| formula | space group | method | remark | ratio of bulk to shear moduli (K/G) | longitudinal wave velocity [km/s] | speed of sound (transverse waves) [km/s] | mean sound speed [km/s] | Debye temperature T_D [K] | minimum lattice thermal conductivity [W/m-K] |
|---|---|---|---|---|---|---|---|---|---|
| intermetallic Sr3Ni2Ga3 | C2/m, #12 | DFT (r2SCAN) | metallic, and in good metals electrons carry most of the heat | 1.75 | 3.82 | 2.17 | 2.42 | 248 | 0.54 |
| intermetallic Ni5CuAl2 | I4/mmm, #139 | DFT (r2SCAN) | metallic, and in good metals electrons carry most of the heat | 2.09 | 6.46 | 3.49 | 3.90 | 521 | 1.5 |
| tantalum molybdenum oxide (TaMoO5) | C2/c, #15 | r²SCAN+U | - | 2.24 | 6.86 | 3.63 | 4.06 | 526 | 1.5 |
| lanthanum platinum copper silicide (La2PtCuSi4) | Amm2, #38 | DFT (r2SCAN) | metallic, and in good metals electrons carry most of the heat | 1.73 | 5.28 | 3.02 | 3.35 | 372 | 0.88 |
| intermetallic Ca3Rh4Al12 | P6_3/mmc, #194 | DFT (r2SCAN) | metallic, and in good metals electrons carry most of the heat | 1.50 | 6.97 | 4.14 | 4.58 | 532 | 1.3 |
| ZnCrP2O7 | P-1, #2 | r²SCAN+U | - | 2.35 | 6.94 | 3.61 | 4.04 | 539 | 1.6 |
| intermetallic LaPtCu | P-6m2, #187 | DFT (r2SCAN) | metallic, and in good metals electrons carry most of the heat | 5.63 | 3.43 | 1.30 | 1.47 | 157 | 0.43 |
| yttrium indium titanium telluride (Y3In3TiTe8) | R-3m, #166 | r²SCAN+rVV10 | metallic, and in good metals electrons carry most of the heat | 1.35 | 3.29 | 2.01 | 2.22 | 206 | 0.39 |
| intermetallic ErPtIn | P-62m, #189 | DFT (r2SCAN) | metallic, and in good metals electrons carry most of the heat | 3.16 | 3.61 | 1.70 | 1.92 | 207 | 0.51 |
| calcium tin telluride (Ca5Sn2Te2) | Cmce, #64 | r²SCAN+rVV10 | - | 1.49 | 4.35 | 2.59 | 2.87 | 274 | 0.55 |
| Ruddlesden-Popper Ba2RuO4 | - | DFT (r2SCAN) | metallic, and in good metals electrons carry most of the heat | 2.08 | 5.38 | 2.91 | 3.25 | 389 | 1.0 |
| zirconium carbide (Zr6C5) | C2/c, #15 | DFT (r2SCAN) | metallic, and in good metals electrons carry most of the heat | 1.30 | 7.79 | 4.80 | 5.30 | 649 | 1.6 |